compound & symmetry & system & theory & remark & E$_{surf}$ [J/m2] \\
\hline
BiCoSeO6 & P-31c & (0001) surface, ending in half a plane of Bi over 3 O & r2SCAN+U & - & 0.81 \\
TmMn4Si2 & P42/mnm & (110) surface & r2SCAN meta-GGA & - & 1.77 \\
BaSi(PO$_4$)$_2$ & C2/m & (112) surface & r2SCAN meta-GGA & - & 0.84 \\
Cu$_2$SiSe$_3$ & Cc & (111) surface & r2SCAN+rVV10 & may be polar & 0.59 \\
Hf$_3$Cu$_4$Si$_2$ & P$\bar{6}$2m & (10$\bar{1}$0) surface, 10.8 Å thick layer & MACE-MPA-0 (machine-learned potential) & - & 2.10 \\
LaAcBe$_2$O$_5$ & Cc & (100) surface & r2SCAN meta-GGA & - & 1.10 \\
LaAuCuGa$_2$ & P4/nmm & (110) surface, 4.3 Å thick layer & r2SCAN meta-GGA & - & 1.15 \\
SrRuGa & P4/nmm & (101) surface, 15.1 Å thick layer & DFT-LDA & doubtful: it includes the strain energy of another functional's geometry & 1.15 \\
SrMg$_5$Ga$_2$ & Immm & (100) surface, top layer SrMg$_5$Ga$_2$, then SrMg$_5$Ga$_2$ & r2SCAN meta-GGA & - & 0.88 \\
V$_4$GaN$_2$ & Cmcm & (021) surface & r2SCAN meta-GGA & - & 2.13 \\
WMo & Cmmm & (111) surface & r2SCAN meta-GGA & - & 3.28 \\
Mo3Ir & Pm-3n & (111) surface, ending in half a plane of Ir over 3 Mo & r2SCAN meta-GGA & - & 3.05 \\
AgB$_2$S$_4$O$_{16}$ & P$\bar{1}$ & (100) surface, top layer O, then SO$_2$ & r2SCAN meta-GGA & - & 0.09 \\
Mg$_3$Nb$_6$O$_{11}$ & P$\bar{3}$m1 & (01$\bar{1}$2) surface & r2SCAN meta-GGA & - & 1.76 \\
Sr$_5$In$_3$ & I4/mcm & (001) surface, top layer half a layer of In, then 2 Sr & r2SCAN meta-GGA & - & 0.48 \\
SrRh2Sb2 & P4/nmm & (102) surface & r2SCAN+rVV10 & - & 1.08 \\
YSb$_3$Se$_6$ & P2$_1$/c & (101) surface & r2SCAN meta-GGA & perhaps lowered by a distortion & 0.19 \\
BaSr4Ca8 & C2/m & (001) surface, 16.4 Å film & GGA-PBEsol & - & 0.51 \\
YAg$_3$P$_2$S$_8$ & C2/c & (100) surface, top layer S, then Ag, S and S & r2SCAN meta-GGA & - & 0.14 \\
SbAs$_3$Te$_6$ & P2$_1$/m & (001) surface & r2SCAN+rVV10 & - & 0.21 \\
Ti$_6$Al$_2$C & Fm$\bar{3}$m & (111) surface, 14.1 Å thick layer & HSE06 hybrid DFT & doubtful: it includes the strain energy of another functional's geometry & 1.84 \\
Hg2Cd2ZnSe5 & I-4m2 & (001) surface & r2SCAN+rVV10 & - & 0.25 \\
MoTe2 & P-6m2 & (0001) surface, ending in Te over Mo & r2SCAN+rVV10 & - & 0.12 \\
Mg2In6Sn & P-1 & (010) surface & r2SCAN meta-GGA & - & 0.49 \\
cotunnite hafnium oxide & - & (101) surface & r2SCAN meta-GGA & - & 1.42 \\
Au$_6$Ag$_5$In & Immm & (001) surface, 18.2 Å thick layer & r2SCAN meta-GGA & - & 1.06 \\
InGa2As2Sb & I-4m2 & (100) surface, 8.4 Å film & SevenNet-l3i5 (machine-learned potential) & - & 0.45 \\
YNiIn$_2$ & Cmcm & (001) surface, top layer In, then YNi & r2SCAN meta-GGA & - & 1.42 \\
CuBSeS & Cc & (010) surface & r2SCAN meta-GGA & - & 0.27 \\
half-Heusler TiPtGe & F$\bar{4}$3m & (110) surface, top layer TiPtGe, then TiPtGe & r2SCAN meta-GGA & - & 2.12 \\
Hg (mercury) & P6$_3$/mmc & (0001) surface, 13.3 Å thick layer & HISS & doubtful: it includes the strain energy of another functional's geometry & 0.25 \\
AgCdInSe$_3$ & I$\bar{4}$2d & (001) surface & r2SCAN+rVV10 & - & 0.54 \\